r2SCAN+U+rVV10 predicts that F7 Mn1 Tl1 Zr1 (space group #63) has a ΔEf of -3.3 eV/atom.
DFT (r2SCAN) gives Fe2 Mn2 O5 (space group #12) a ΔEf of -1.8 eV/atom.